First-principles data

compound & symmetry & functional & result \\
\hline
TaCr2AlC2 & P6_3/mmc & PBEsol & shear modulus G 139 GPa; elastic modulus 342 GPa \\
KY2CuS4 & Cmcm & r2SCAN & shear modulus G 34.7 GPa; elastic modulus 86.8 GPa; Poisson's ratio 0.25; crystal density 3.73 g/cm³; B 57.4 GPa; universal anisotropy 0.29 \\
CeFe4Al8 & I4/mmm & r2SCAN & shear modulus G 82 GPa \\
Sr8Ga7 & P2_13 & r2SCAN & shear modulus G 21 GPa; elastic modulus 52 GPa \\